Computed values

r2SCAN+rVV10 gives AlSnN [#166] an energy of formation of -0.78 eV/atom.
r2SCAN predicts that Ca3RhC4 [C2/m] has an elastic constant (C44) of 46.0 GPa, an elastic constant (C55) of 36.4 GPa, an elastic constant (C66) of 9.9 GPa, an elastic constant (C15) of -46.7 GPa, an elastic constant (C25) of 7.6 GPa and an elastic constant (C35) of 15.9 GPa.
r2SCAN predicts that V₃W₂Cr₄ [#164] has an elastic constant (C11) of 384 GPa, an elastic constant (C12) of 186 GPa, an elastic constant (C13) of 207 GPa, an elastic constant (C33) of 364 GPa, an elastic constant (C44) of 132 GPa and an elastic constant (C14) of 37.0 GPa.
HSE06 predicts that SrLaAu₂P₂ [#164] (-3.6% [11-20] uniaxial strain, lateral dimensions fixed) has a lowest optical phonon at the zone centre (negative if imaginary) of 65.63 cm⁻¹.